First-principles data

ZnIrBa₂O₆ (space group Fm3̄m, No. 225) by r²SCAN (remark: not the ground state) → unit-cell volume 530.6 Å³, number of atoms in the cell 40
MgTi2Mo (space group P4/mmm) by WC → unit-cell volume 69.31 Å³, number of formula units Z 1
C₆H₇ClIN (space group Pca2₁, No. 29) by r²SCAN+rVV10 → unit-cell volume (Z = 4) 851.2 Å³
Ta₃Ti₂HfYN₁₀ (space group Amm2, No. 38) by r²SCAN → unit-cell volume (Z = 2) 416.5 Å³
TlBaGeH (space group P3m1, No. 156) by HSE → unit-cell volume 98.28 Å³, number of formula units Z 1
SnSi₉ (space group I4̄m2, No. 119) by PET-OMAD-S (machine-learned potential) → unit-cell volume 425.3 Å³, number of formula units Z 2, volume per atom 21.26 Å³
ZnV₄C₂As (space group P6̄m2, No. 187) by r²SCAN → unit-cell volume 94.69 Å³, number of formula units Z 1, volume per atom 11.84 Å³
Ca5(PO4)3F (space group P63/m) by r²SCAN → unit-cell volume 521.6 Å³, number of formula units Z 2
NbTa₂N₃ (space group P6̄, No. 174) by MACE-MPA-0 (machine-learned potential) → unit-cell volume 68.12 Å³, number of atoms in the cell 6, volume per atom 11.35 Å³
tetragonal SrSnO3 (space group I4/mcm) by PBEsol+U → unit-cell volume (20 atoms) 265.8 Å³
Ag₂LiF₄ (space group Fd3̄m, No. 227) by LDA → unit-cell volume 730.3 Å³, number of formula units Z 8
CoIr2 (space group P63/mmc) by LDA → unit-cell volume (Z = 2) 76.44 Å³